First-principles data

| Compound | Space group | Method | Result |
|---|---|---|---|
| GaSbBN3 | P3m1 | PET-OMAD-S (machine-learned potential) | volume of the conventional unit cell (12 atoms) 131.5 Å³ |
| U4CoPt3Sn2 | Amm2, no. 38 | SevenNet-0 (machine-learned potential) | volume of the conventional unit cell (20 atoms) 424.6 Å³ |